First-principles data

r2SCAN with HSE06 band edges run on CuZn₂GaS₄ (I4̄2m), H interstitial, at the allowed chemical potentials that minimize its formation energy finished: defect formation energy at the valence band maximum (q = +1) = 0.66 eV, defect formation energy at the valence band maximum (q = 0) = 2.47 eV, defect formation energy at the valence band maximum (q = -1) = 3.91 eV